Computed values

Within DFT (r2SCAN), the yttrium zirconium telluride Y<sub>3</sub>ZrTe<sub>4</sub> (Pm-3m) is found to have a ΔE<sub>f</sub> of -1.29 eV atom⁻¹.

NaPO2F2 (Pnma) was studied in PBE0, where its ΔE<sub>f</sub> equals -2.58 eV atom⁻¹.